Simulation summary

Calculations on PtPd14V (P4/mmm) with r2SCAN yield a resistivity–mean free path product along the worst axis of 11.9 ×10⁻¹⁶ Ω m² and a transport spin polarisation of 6 %.
With r2SCAN, we obtain for W3ZrTl2O12 (R-3m) a mean Tl Bader volume of 34.0 Å³, a mean Zr Bader volume of 10.1 Å³, a mean W Bader volume of 8.5 Å³ and a mean O Bader volume of 14.7 Å³.
Calculations on LaPd3Ga9 (C2/m) with r2SCAN yield an imaginary part of the interband dielectric function at 3 eV of 15 and an imaginary part of the interband dielectric function at 5 eV of 8.1.
Calculations on PtY5 (C2/m) with r2SCAN yield a total spin magnetic moment with spin-orbit coupling of 1.12 μB per formula unit.